With optB86b-vdW, we obtain for Cs5SbI2 (P4/mmm) a mass per unit volume of 4.52 g/cm^3 and an E$_{compound}$ − E$_{competing}$ phases of 86 meV per atom.
Calculations on CeLi$_2$As$_2$ (P$\bar{3}$m1, trigonal) with r2SCAN meta-GGA yield a mass per unit volume of 4.68 g/cm^3, an E$_{compound}$ − E$_{competing}$ phases of 11 meV per atom and a cohesive energy (E$_{coh}$) of 3.72 eV atom⁻¹.
With r2SCAN meta-GGA, we obtain for CaNaP (F$\bar{4}$3m, cubic) a mass per unit volume of 2.02 g/cm^3, an E$_{compound}$ − E$_{competing}$ phases of -46 meV per atom and a cohesive energy (E$_{coh}$) of 3.18 eV atom⁻¹.
Calculations on ScGe2Cl6F (P-6m2) with r²SCAN+rVV10 yield a mass per unit volume of 2.77 g/cm^3, an E$_{compound}$ − E$_{competing}$ phases of 266 meV per atom and a cohesive energy (E$_{coh}$) of 3.66 eV atom⁻¹.
With r²SCAN+U, we obtain for LiNiAsO4 (Cmcm) a mass per unit volume of 4.69 g/cm^3.
Calculations on gallium orthoarsenate (I$\bar{4}$2m, tetragonal) with r2SCAN meta-GGA yield a mass per unit volume of 4.61 g/cm^3 and a cohesive energy (E$_{coh}$) of 4.37 eV atom⁻¹. In experiments on GaAsO4 (hexagonal, P3121), the density is 4.2 g/cm³.
With r2SCAN meta-GGA, we obtain for Pd$_2$MgLi$_3$Si$_2$ (R3m, rhombohedral) a mass per unit volume of 4.79 g/cm^3, an E$_{compound}$ − E$_{competing}$ phases of 5 meV per atom, a cohesive energy (E$_{coh}$) of 3.52 eV atom⁻¹ and a density of states at the Fermi level of 0.31 per eV per atom.
With r2SCAN meta-GGA, we obtain for IrFeMn$_6$Ge (Pmn2$_1$, orthorhombic) a mass per unit volume of 8.74 g/cm^3 and a cohesive energy (E$_{coh}$) of 4.08 eV atom⁻¹.
Calculations on ZnPdGd (P$\bar{6}$2m, hexagonal) with DFT (PBE) yield a mass per unit volume of 8.94 g/cm^3, an E$_{compound}$ − E$_{competing}$ phases of -44 meV per atom, a cohesive energy (E$_{coh}$) of 3.56 eV atom⁻¹ and a density of states at the Fermi level of 0.81 per eV per atom.
Calculations on Ca$_2$LiSi$_3$ (Fmmm, orthorhombic) with DFT (PBE) yield a mass per unit volume of 2.23 g/cm^3, an E$_{compound}$ − E$_{competing}$ phases of 25 meV per atom, a cohesive energy (E$_{coh}$) of 3.62 eV atom⁻¹ and a density of states at the Fermi level of 0.23 per eV per atom.
With r2SCAN meta-GGA, we obtain for HfNb2C3 (P-3m1) a mass per unit volume of 9.52 g/cm^3, an E$_{compound}$ − E$_{competing}$ phases of -3 meV per atom, a cohesive energy (E$_{coh}$) of 7.81 eV atom⁻¹ and a density of states at the Fermi level of 0.25 per eV per atom.
With r²SCAN+rVV10, we obtain for Ni$_2$Cs$_3$O$_4$ (Cmcm, orthorhombic) a mass per unit volume of 5.59 g/cm^3, an E$_{compound}$ − E$_{competing}$ phases of -7 meV per atom, a cohesive energy (E$_{coh}$) of 4.02 eV atom⁻¹ and a density of states at the Fermi level of 0.42 per eV per atom.